Simulation summary

r2SCAN+rVV10 predicts that C13H8BrNOS (P21) has an EFG Vzz (O) of 15.8 ×10²¹ V/m², a ηQ(O) of 0.48, a magnitude of e²qQ/h at the O site of 9.76 MHz, a highest zero-field quadrupole resonance frequency of the O nuclei of 2.81 MHz, an EFG Vzz (N) of -7.15 ×10²¹ V/m² and a ηQ(N) of 0.53.
r²SCAN predicts that HfPtAl5 (P4/mmm) has an EFG Vzz (Hf) of -3.66 ×10²¹ V/m², a ηQ(Hf) of 0.00, a magnitude of e²qQ/h at the Hf site of 298 MHz and a highest zero-field quadrupole resonance frequency of the Hf nuclei of 63.9 MHz.